trigonal SrAg2Se2 (P-3m1, trigonal), with the lattice vectors of SrAg2S2; DFT-PBEsol (remark: without LO-TO splitting); top zone-centre optical mode: 192 cm⁻¹
monoclinic SrMg9Cu3 (C2/m, monoclinic); DFT-r2SCAN; elastic stiffness C11: 84.2 GPa; elastic stiffness C12: 22.0 GPa; elastic stiffness C13: 32.9 GPa; elastic stiffness C22: 72.1 GPa; elastic stiffness C23: 37.2 GPa; elastic stiffness C33: 75.8 GPa